Calculated properties

Within r²SCAN with spin–orbit coupling, holes in Nb3Cr3C (Fd-3m) (remark: The undoped crystal's own electrons and holes change the coefficient by 10 μV/K or more up to 10²¹ per cm³ at 300 K, up to 10²¹ at 600 K and up to 10²¹ at 900 K, and the second set's often at heavier doping and lower temperature too. Those values, of which some even have their sign reversed, hang on the overlap, and on giving electrons and holes the same relaxation time. r2SCAN can close a real gap. HSE06 gives these bands no gap) is found to have a thermopower at 900 K for a doping level of 1e+18 cm⁻³ of -17 μV K⁻¹, a thermopower at 900 K for a doping level of 1e+19 cm⁻³ of -17 μV K⁻¹, a thermopower at 900 K for a doping level of 1e+20 cm⁻³ of -16 μV K⁻¹ and a thermopower at 900 K for a doping level of 1e+21 cm⁻³ of -4 μV K⁻¹.

FeRu$_{5}$Ga$_{6}$ (Immm) was studied in r²SCAN, where its number of electrons in occupied 4p states per Ga atom equals 2.1 and its band center ε_4p − E$_{F}$ of occupied Ga states equals -4.22 eV.